1. ErIr3B2 [P6/mmm]: r²SCAN position of the reflectivity dip 680 nm, R_min at the reflectivity dip 51 %
2. kyawthuite (BiSbO₄), Pb on the Bi site (PbBi): r2SCAN with HSE06 band edges zero-phonon line (ZPL) for electron capture at q = 0 2.93 eV, lattice relaxation energy for electron capture by the 0 charge state 0.65 eV, mean phonon energy of the q → q − 1 electron-capture transition with q = 0 57 meV, lower bound on the HR factor for electron capture at charge 0 11.3, photoluminescence peak energy for radiative recombination of a conduction-band electron with the defect in charge state 0 2.29 eV
3. monoclinic MnCr₃B₈ [Pm]: r²SCAN net magnetic moment μ 0.00 μB/atom
4. tetragonal Fe₂WV [P4/mmm]: r²SCAN principal EFG component V_zz at the Fe site -0.99 ×10²¹ V/m², EFG asymmetry parameter η at the Fe site 0.00
5. P4₂/mnm zinc fluoride (100) on top of R3̄c tellurium trioxide (101̄1): r2SCAN+rVV10 interfacial work of separation 1.94 J/m2, smallest cross-interface atomic separation 1.84 Å, dipole potential step across the interface -1.61 eV
6. ScAlGe2 [P4/mmm]: r²SCAN unscreened plasma frequency 7.78 eV, rms band velocity at the Fermi level 9.85 ×10⁵ m/s, electrical resistivity times electron MFP 8.59 ×10⁻¹⁶ Ω m², smallest intraband plasma frequency 7.25 eV, maximum plasma energy ħω_p 8.04 eV, ρ × λ (best axis) 8.16 ×10⁻¹⁶ Ω m²
7. AlSiTe3 [P-31m]: r2SCAN+rVV10 convex hull distance ΔE_hull 0.0 meV atom⁻¹, cohesive energy E_c 3.54 eV per atom, ρ 4.99 g/cc, spin-orbit-corrected formation energy per atom -0.318 eV per atom
8. orthorhombic GaNiV₂ [Immm]: r²SCAN (remark: metallic, and in good metals electrons carry most of the heat) ratio of bulk modulus to shear modulus 2.16, P-wave velocity V_P 5.77 km/s, S-wave velocity V_S 3.08 km/s, Debye velocity 3.44 km/s, Debye characteristic temperature 438 K, glass limit of κ_lat 1.2 W m-1 K-1